Calculations on CLYC (Cs2LiYCl6) with r2SCAN+rVV10 yield a shortest Li–Cl bond length of 2.57 Å, a shortest Y–Cl bond length of 2.62 Å and a shortest Cs–Cl bond length of 3.67 Å.
Calculations on the (011) Ag2W2O7 surface (#2) (terminated by Ag over O, from the bulk band edges) with hybrid DFT (HSE06) yield a surface electron affinity (EA) of 3.39 eV.
Calculations on Gd2SnI2 (#164) with r2SCAN+rVV10 yield a calculated band-gap energy of 0.12 eV.
Calculations on Zn3Ga2Se6 (#146) with DFT (r2SCAN) yield a largest linear electro-optic coefficient of 3.97 pm/V, a max. electro-optic FOM (n³r) of 67.2 pm/V and a largest electro-optic n³r normalised to the permittivity along the field of 6.54 pm/V.
Calculations on Sr3SeS2 (#164) with GW (G0W0@r2SCAN) yield a calculated band-gap energy of 4.12 eV.
With r2SCAN+rVV10 with HSE06 band edges, we obtain for Cr(Pt) in PtS2 (#166) (growth conditions giving the lowest defect formation energy) (remark: further charges may be stable) a formation energy E_f of the defect with charge +2 for a Fermi level at the top of the valence band of 1.54 eV, a formation energy E_f of the defect with charge 0 for a Fermi level at the top of the valence band of 1.08 eV and a formation energy E_f of the defect with charge -1 for a Fermi level at the top of the valence band of 1.30 eV.
With r2SCAN+rVV10, we obtain for CaMgBi (#139) a principal component of the electric field gradient at the calcium site of 0.26 ×10²¹ V/m², a Ca quadrupolar asymmetry parameter ηQ of 0.00, a magnitude of e²qQ/h at the Ca site of 0.256 MHz, a highest pure quadrupole resonance frequency of calcium of 0.055 MHz, a principal component of the electric field gradient at the magnesium site of -0.68 ×10²¹ V/m² and a Mg quadrupolar asymmetry parameter ηQ of 0.00.
Calculations on ordered inverse spinel Mg2MnO4 with r2SCAN+U and HSE06 yield a wavenumber of the highest-lying longitudinal polar phonon of 764 cm-1.